Computed values

At the HSE06+D3 level, Pb2Sb2Te5 in P-3m1 shows a computed energy gap of 0.48 eV.